* Ag2 Mg6 Rh1 (P-3m1, No. 164): DFT-r2SCAN bare Drude plasma energy 6.51 eV, minimum principal-axis bare plasma energy ħω_p,min 6.22 eV, position of the lowest plasmon resonance 10.72 eV, quasi-static Q_LSPR (−ε_1/ε_2) at 633 nm 0.69, α_s (opaque sample) 25 %, luminous transmittance of a 10 nm thick film 22 %